Computed values

Within rVV10, Pb2CoZnO4 (P4/mmm) (remark: another spin order may be lower) is found to have a magnetic moment of 2.04 μB per formula unit.
Mn₂FePt₉ (P-3m1, No. 164) was studied in HISS (remark: another spin order may be lower), where its magnetic moment equals 16.30 μB per formula unit.